Calculated properties

With r²SCAN, we obtain for Li2BaTiTe4 [No. 121] a cell volume (Z = 2) of 529.1 Å³.
With PBEsol, we obtain for NbTaW2Si2 [No. 42] a cell volume of 361.0 Å³, a number of atoms in the cell of 24 and a volume per atom of 15.04 Å³.
Calculations on ZnIn4P4S [No. 160] with r²SCAN+rVV10 yield a cell volume (hexagonal axes) of 732.9 Å³, a number of formula units Z of 3 and a volume per atom of 24.43 Å³.
Calculations on La4TiSn8 [No. 25] with r²SCAN yield a cell volume (Z = 1) of 379.1 Å³.
Calculations on Mg5CBi2 [No. 62] with r²SCAN+rVV10 yield a cell volume (32 atoms) of 679.0 Å³.
With LDA, we obtain for InB3N2P2 [No. 187] a cell volume of 114.9 Å³, a number of formula units Z of 1 and a volume per atom of 14.36 Å³.
Calculations on K3B6O10Br [No. 160] with r²SCAN+rVV10 yield a cell volume (hexagonal axes) of 771.0 Å³ and a number of atoms in the cell of 60.
With LDA, we obtain for MgZnGa [I4mm] a cell volume (6 atoms) of 101.3 Å³ and a volume per atom of 16.88 Å³.
With r²SCAN, we obtain for Nb2Fe5GaB2 [P4/mbm] a cell volume (Z = 2) of 224.2 Å³.
With r²SCAN, we obtain for Sn4Se5 [No. 87] a cell volume of 495.9 Å³ and a number of atoms in the cell of 18.
Calculations on EuCuSeF [No. 129] with r²SCAN yield a cell volume (8 atoms) of 141.7 Å³ and a volume per atom of 17.71 Å³.
With MS-PBEl, we obtain for TiRh2Al [No. 123] a cell volume (4 atoms) of 56.74 Å³.